Simulation summary

With r²SCAN on a learned potential's paths, we obtain for Cu migration by the interstitial mechanism in chalcopyrite CuAlS2 [I-42d] (charge: 1, path: the easiest that leads in all three directions) a migration energy for three-dimensional diffusion of 0.24 eV.
Calculations on migration of the Cu interstitial in Cu2CoSiS4 [I-42m] (ion charge: 1, path: the easiest that leads in all three directions) with r²SCAN on a learned potential's paths yield a migration energy for three-dimensional diffusion of 0.23 eV.
Calculations on Cu vacancy hopping in epsilon-Cu3Sn [Cmcm] (path: the easiest that leads in all three directions) with r²SCAN on a learned potential's paths yield a migration energy for three-dimensional diffusion of 1.16 eV.
With r²SCAN on a learned potential's paths, we obtain for Ca vacancy hopping in Ca2SnGe2 [P4/mbm] (path: the easiest that leads in all three directions) a migration energy for three-dimensional diffusion of 2.30 eV.
With r²SCAN on a learned potential's paths, we obtain for La vacancy hopping in orthorhombic LaYO3 [Pnma] (ion charge: 3, path: the easiest that leads in all three directions) a migration energy for three-dimensional diffusion of 3.15 eV.